{"formula": "AuCsTe", "sg": "Pmma", "case": "(001) in-plane biaxial strain of -2.4%", "xc": "HSE06@PBE", "calculated Eg (direct) [eV]": 1.712}
{"formula": "HgAgCsTe2", "sg": "Pnma", "case": "NM calculation", "xc": "r2SCAN+rVV10", "E_f [eV atom⁻¹]": -0.57}
{"formula": "Li8CoO6", "sg": "P63cm", "xc": "DFT-r2SCAN", "volumetric mass density [g/cc]": 2.52, "signed distance to the hull of all other phases (positive above) [meV per atom]": 27, "E_coh [eV atom⁻¹]": 4.15}
{"formula": "Mg3LaSb3", "sg": "R3m", "xc": "DFT-HSE06", "calculated Eg [eV]": 0.68}
{"formula": "Ga5Cu3As2Se6", "sg": "P-42m", "xc": "a calculation of effective masses (r2SCAN on HSE06's structure, without spin-orbit coupling)", "⟨mh*⟩ [m₀]": 0.81, "conduction-band density of states effective mass [m₀]": 0.07, "electron effective mass in the lightest direction [m₀]": 0.07, "heaviest principal electron mass [m₀]": 0.08, "energy separation to the next conduction band at the CBM [eV]": 1.41, "density of states effective mass of holes mdh [m₀]": 2.00}
{"formula": "AgCNO", "sg": "Cmcm", "xc": "DFT-HSE06", "calculated direct band gap [eV]": 3.38}
{"formula": "ZrAlTe", "sg": "Cmcm", "xc": "DFT-PBE", "magnetic moment per atom [μ_B/atom]": 0.00}
{"formula": "Ir4Ba3", "sg": "Immm", "xc": "DFT-r2SCAN", "volumetric mass density [g/cc]": 9.80, "E_coh [eV atom⁻¹]": 5.18, "N(EF) [per eV per atom]": 0.58}
{"formula": "ZrCu2Br6", "sg": "P-3", "xc": "r2SCAN+rVV10", "E_f [eV atom⁻¹]": -1.00}
{"formula": "Mg3Ti2B10", "sg": "P6/mmm", "xc": "DFT-r2SCAN", "minimum over directions of the r2SCAN phonon-limited resistivity ρ at room temperature [uOhm cm]": 6.34, "ρ_max/ρ_min over crystal directions in r2SCAN": 4.84, "phonon contribution to the resistivity at 77 K (Ziman formula, r2SCAN meta-GGA) [uOhm cm]": 0.12, "phonon-limited TCR at room temperature [% per K]": 0.64, "Drude relaxation time at room temperature (r2SCAN) [fs]": 26.9, "plasma energy ħω_p (r2SCAN) [eV]": 4.60}
{"formula": "InTi2B", "sg": "P63/mmc", "xc": "DFT-PBEsol", "calculated Eg [eV]": 0.00}
{"formula": "CrAg2F6", "sg": "P42/mnm", "xc": "r2SCAN+U", "volumetric mass density [g/cc]": 5.01, "signed distance to the hull of all other phases (positive above) [meV per atom]": 17, "N(EF) [per eV per atom]": 0.52}
{"formula": "wurtzstannite copper zinc silicon selenide", "xc": "DFT-PBE", "calculated direct band gap [eV]": 0.37, "experimental value": "smallest direct gap = 2.35 eV (wurtz-stannite, 300 K)"}
{"formula": "Sn2Sb2Po5", "sg": "P-3m1", "xc": "optB86b-vdW", "volumetric mass density [g/cc]": 8.17, "signed distance to the hull of all other phases (positive above) [meV per atom]": 19, "N(EF) [per eV per atom]": 0.01}
{"formula": "Li2CdMn4N4", "sg": "Pmm2", "xc": "DFT-r2SCAN", "remark": "the magnetic order is undecided", "magnetic moment per atom [μ_B/atom]": 0.00}
{"formula": "manganese(III) chloride", "sg": "C2/c", "xc": "DFT-HSE06", "calculated direct band gap [eV]": 0.60}
{"formula": "NbCr2O6", "sg": "P312", "xc": "DFT-PBE", "max. atomic moment [μB]": 2.13, "volume magnetization μ0M [T]": 0.63, "absolute value of the spin polarization at EF [%]": 100, "E(lowest non-FM order) − E(FM) [meV per magnetic atom]": 9}
{"formula": "Be4RhLi", "sg": "F-43m", "xc": "DFT-PBE", "E_f [eV atom⁻¹]": -0.28}
{"formula": "Tl2Sb2S", "sg": "R-3m", "xc": "r2SCAN+rVV10", "volumetric mass density [g/cc]": 7.11, "E_coh [eV atom⁻¹]": 2.90, "N(EF) [per eV per atom]": 0.12}
{"formula": "AlO(OH)", "sg": "Pmn21", "xc": "DFT-r2SCAN", "minimum principal piezoelectric strain coefficient for a field along the polar axis [pC/N]": -0.9, "maximum thickness-shear electromechanical coupling coefficient k² [%]": 4.4, "largest transverse piezoelectric stress coefficient e31,f of a film clamped in plane [C m⁻²]": 0.95, "maximum piezoelectric energy-harvesting FOM (e31,f)²/(ε_0ε_r) [GPa]": 7.7}
{"formula": "Ga3AsP2", "sg": "I-4m2", "xc": "DFT-r2SCAN", "average electron effective mass [m₀]": 0.30}
{"formula": "Al2CuPt", "sg": "P2/m", "xc": "PET-OMAD-S (machine-learned potential)", "VRH shear modulus G [GPa]": 58.54, "Young's modulus E in the Hill approximation [GPa]": 154.1, "Poisson's ratio (Hill)": 0.316, "aggregate compressional wave velocity VP [km/s]": 4.843, "transverse elastic wave velocity in the polycrystal [km/s]": 2.510, "elastic-constant Debye temperature TD [K]": 347.3}
{"formula": "scandium oxybromide", "sg": "P4/nmm", "xc": "DFT-r2SCAN", "magnetic moment per atom [μ_B/atom]": 0.00}
{"formula": "Hg3Zr", "sg": "Pm-3m", "case": "Sn_Zr, on 1 of 8 sublattice sites", "xc": "DFT-PBEsol", "lattice parameter a [Å]": 4.390, "mean distance between the dopant and its 12 nearest neighbours [Å]": 3.174, "volume change per atom [%]": 1.450}
{"formula": "MgPdH", "sg": "P213", "xc": "DFT-PBEsol", "ρ(300 K) [uOhm cm]": 20.2}
{"formula": "Sn2Mg3LiNa", "sg": "C2/m", "xc": "DFT-r2SCAN", "magnetic moment per atom [μ_B/atom]": 0.00}
{"formula": "ordered NaAu4In0.5Al3.5", "sg": "I222", "xc": "DFT-r2SCAN", "atomic volume [Å³ per atom]": 21.1}
{"formula": "HgCs4S2", "sg": "P3m1", "xc": "r2SCAN+rVV10", "atomic volume [Å³ per atom]": 45.0}
{"formula": "BiAgLi2I6", "sg": "C2", "xc": "r2SCAN+rVV10", "magnetic moment per atom [μ_B/atom]": 0.00}
{"formula": "diamond NV⁻ (cap Ge + back Ge) at strain ε = (+2, +1.2, +2)%", "xc": "ΔSCF r2SCAN", "ZPL energy [eV]": 1.404}
{"formula": "ordered Cd0.5Zn0.5O", "sg": "P-4m2", "xc": "DFT-PBEsol", "B0 [GPa]": 123}
{"formula": "TlLa3As", "sg": "P63/mmc", "xc": "DFT-r2SCAN", "atomic volume [Å³ per atom]": 30.8}